- Cr4Al5 (I4/mmm): PET-OMat-S (machine-learned potential) cell volume (18 atoms) 253.9 Å³, volume per atom 14.11 Å³
- GeSi₂O₆ (No. 21): PET-OMat-S+D3(BJ) (machine-learned potential) unit cell volume 264.4 Å³, number of formula units Z 2
- L12 Pd3Fe (Pm-3m): SevenNet-0 (machine-learned potential) cell volume 59.27 Å³, number of formula units Z 1
- ordered Ba₂Zn₀.₅Cd₀.₅ (No. 65): PET-MAD-S 1.6 (machine-learned potential) conventional cell volume 538.6 Å³, number of atoms in the cell 12
- 1T-ZrS2 (P-3m1): r²SCAN+D3(BJ) (remark: doubtful: two programs disagree under rev-vdW-DF2) conventional cell volume 68.09 Å³, number of formula units Z 1
- W2MoSe4Te2 (P3m1): r²SCAN+D3(BJ) unit cell volume 204.5 Å³, number of atoms in the cell 9
- double perovskite Ba₂MgWO₆: DFT-LDA volume of the conventional unit cell 509.6 Å³, number of formula units Z 4
- CeHf₂ON₃ (No. 62): r2SCAN meta-GGA cell volume V 366.0 Å³, number of atoms in the cell 28